Simulation summary

With r2SCAN, we obtain for cubic Gd2O3 an electron effective mass of 0.64 m_e.
Calculations on tetragonal La2Pt2Zn in P4/mbm, #127 with r2SCAN yield an absorption of a small sphere in water (400 to 700 nm) of 18 μm²/μm³ and an absorption of a small sphere in water (700 to 1350 nm) of 6.4 μm²/μm³.
Calculations on Sc3GaO in P63/mmc with r2SCAN yield a plasma frequency of 2.62 eV, a rms Fermi velocity of 2.65 ×10⁵ m/s, a resistivity times mean free path of 21.1 ×10⁻¹⁶ Ω m², a lowest plasma frequency of 2.51 eV, a highest plasma frequency of 2.82 eV and a resistivity times mean free path along best axis of 18.7 ×10⁻¹⁶ Ω m².
Calculations on hexagonal NbSi2 (0001)/fcc Cu (111), fit 2 with r2SCAN+rVV10 yield a work of separation of 3.12 J/m², a shortest distance across of 2.32 Å and a contact potential of -1.05 eV.
Calculations on tetragonal LaY5Al4 in P4/mmm, #123 with r2SCAN yield an interband ε2 (3 eV) of 14 and an interband ε2 (5 eV) of 4.0.
With r2SCAN, we obtain for monoclinic Pd8CuZn2 in C2/m, #12 a formation energy of -0.27 eV/atom.
Calculations on As vacancy in InGa3As4 in P-43m (in the growth that favours it most) with r2SCAN+rVV10 with HSE06 band edges yield a formation energy with Fermi level at valence band top (charge -3) of 5.18 eV.
Calculations on tetragonal Cs3Ca2H7 in I4/mmm, #139 with r2SCAN yield a mean Bader basin volume (Cs) of 39.0 Å³, a mean Bader basin volume (Ca) of 14.6 Å³ and a mean Bader basin volume (H) of 16.2 Å³.
With r2SCAN, we obtain for orthorhombic Ba3Ge5 in Cmcm, #63 a reflectance (450 nm) of 40 %, a reflectance (550 nm) of 41 %, a reflectance (633 nm) of 36 % and a reflectance (650 nm) of 35 %.
With r2SCAN with spin–orbit coupling, we obtain for positive charge carriers (holes) in orthorhombic NbO2I in Pnma, #62 (remark: The undoped crystal's own electrons and holes change the coefficient by 10 μV/K or more up to 10¹⁸ per cm³ at 900 K, and the second set's often at heavier doping and lower temperature too. Those values hang on the gap, and on giving electrons and holes the same relaxation time. r2SCAN usually makes a gap too narrow. HSE06 gives these bands a gap of 1.67 eV) a Seebeck coefficient at 600 K (doping 1e+18 per cm³) of 682 μV/K, a Seebeck coefficient at 600 K (doping 1e+19 per cm³) of 484 μV/K, a Seebeck coefficient at 600 K (doping 1e+20 per cm³) of 289 μV/K and a Seebeck coefficient at 600 K (doping 1e+21 per cm³) of 115 μV/K.
Calculations on orthorhombic Sr3LaV2O8 in Amm2, #38 with r2SCAN+U yield an elastic constant (C11) of 252 GPa, an elastic constant (C12) of 86.5 GPa, an elastic constant (C13) of 90.3 GPa, an elastic constant (C22) of 255 GPa, an elastic constant (C23) of 88.1 GPa and an elastic constant (C33) of 257 GPa.
With PBEsol, we obtain for the point defect V_S^{0} in γ-CaSO4 in P6422, #181 (54-atom supercell, referenced to the pure elements) a formation energy of 9.53 eV.
Calculations on ScSbO3 in C2/c with r2SCAN yield an electrons per atom (filled shells, Sc 3d) of 1.1, a band centre from the valence band top (filled shells, Sc 3d) of -3.22 eV, an electrons per atom (filled shells, Sb 5s) of 1.5, a band centre from the valence band top (filled shells, Sb 5s) of -5.77 eV, an electrons per atom (filled shells, Sb 5p) of 1.5 and a band centre from the valence band top (filled shells, Sb 5p) of -3.35 eV.
Calculations on the point defect Mg_Zn in amorphous InGaZnO (atomic ratio In:Ga:Zn:O = 14.3:14.3:14.3:57.1) (site-to-site average) with HSE06 (remark: this method failed its lab check; a learned potential made the glass; the carrier often lies away from the defect) yield a transition level above valence band (+1/0) of 0.53 eV and a transition level below conduction band (+1/0) of 2.16 eV.
Calculations on monoclinic ScTaNb2C4 in P2/m, #10 with r2SCAN yield a wavelength (dip in reflectance) of 630 nm and a reflectance (dip in reflectance) of 32 %.
Calculations on 2H-LaBr2 in P63/mmc (at 300 K) with r2SCAN+rVV10 yield a median speed (heat carriers along the best direction) of 1.4 km/s and a median lifetime (heat carriers along the best direction) of 15 ps.
Calculations on K3NdAs2S8 in C2/c with r2SCAN+rVV10 (remark: 4f levels left out) yield an energy above hull of 0.0 meV/atom and a density of 2.91 g/cm³.
With r2SCAN and HSE06, we obtain for urusovite CuAlO(AsO4) a static dielectric constant of 5.8.
Calculations on LaFe2Ga2C in P4/mmm with r2SCAN yield a shear modulus of 80.7 GPa, a Young's modulus of 197 GPa, a Poisson ratio of 0.22, a density of 7.28 g/cm³, a hydrostatic bulk modulus of 116 GPa and a universal anisotropy index of 0.06.
Calculations on tetragonal Lu2Au2In in P4/mbm, #127 with r2SCAN yield a wavelength (dip in reflectance) of 450 nm and a reflectance (dip in reflectance) of 45 %.
With r2SCAN+rVV10, we obtain for Sn5Se5S in C2/m a bulk modulus of 51 GPa.
Calculations on triclinic MgGe2O5 in P-1, #2 with r2SCAN with HSE06 band edges yield a p type limit above valence band of 1.44 eV and a n type limit below conduction band of 0.56 eV.
With ensemble Monte Carlo (on r2SCAN's valleys corrected by HSE06), we obtain for tetragonal LiAgAl2Te4 in I-4, #82 (bands: hse06, direction: fastest, kelvin: 300, field: 100, length: 50) a maximum drift velocity of electrons of 0.96 10⁷ cm/s, a field at which electrons reach 90% of their maximum velocity of 19 kV/cm, a fall of the electrons' velocity between the field of its maximum and twice that field of 20 %, a drift velocity of electrons at 100 kV/cm of 0.62 10⁷ cm/s, a mean energy of electrons at 100 kV/cm of 0.226 eV and a mean velocity of electrons over their first 50 nm at 100 kV/cm of 0.92 10⁷ cm/s.
With MS1, we obtain for tetragonal Ca4ZnO5 in I4, #79 (remark: doubtful: it includes the strain energy of another functional's geometry) a formation energy of -2.66 eV/atom.